r2SCAN run on monoclinic CuGaY (#12) finished: C11 = 134 GPa, C12 = 57.3 GPa, C13 = 50.1 GPa, C22 = 181 GPa, C23 = 50.9 GPa, C33 = 162 GPa
AMSET without the carriers' screening of phonons (r2SCAN's bands fitted to HSE06's, with spin-orbit coupling) run on BaSiP2 (C2/c) finished: POP share of the total hole scattering rate at 600 K (pure crystal) = 96 %, p-type power factor anisotropy at 600 K (AMSET, best-axis peak over worst-axis value at the same doping) = 3.4, peak thermoelectric power factor (PF) for holes along the most favorable axis calculated with AMSET at 600 K = 6.7 μW/(cm K²), p-type conductivity at p = 10¹⁹ cm⁻³ and 600 K (AMSET) = 2 S/cm, hole mobility at p = 10¹⁹ cm⁻³ and 600 K (AMSET) = 1 cm2/V·s
r2SCAN run on cubic BaO₃Sc (#221) finished: calculated band gap in the semiconducting spin channel = 5.26 eV
vdW-DF-cx run on geikielite (MgO₃Ti) (#148), -3% uniaxial strain parallel to [0001] finished: E_strain = 6.904 meV per atom, uniaxial tensile stress (negative in compression) = -6.800 GPa
r2SCAN run on tetragonal Fe₃NbNi₁₂ (#123) finished: D(EF) = 0.56 per eV per atom
r2SCAN run on orthorhombic Ag₂Ca₈Pd₃ (#65) finished: closest Ca–Pd contact distance = 3.03 Å, closest Ca–Ag contact distance = 3.12 Å
r2SCAN run on rhombohedral FNTh (#166) finished: magnitude of the N quadrupole coupling constant = 0.091 MHz, highest-frequency N NQR line = 0.068 MHz, principal EFG component Vzz at the F site = 1.25 ×10²¹ V/m², EFG asymmetry (F) = 0.00
r2SCAN run on LaFeBC (P4/nmm) finished: C11 = 203 GPa, C12 = 117 GPa, C13 = 60.4 GPa, C33 = 187 GPa, C44 = 52.3 GPa, C66 = 99.7 GPa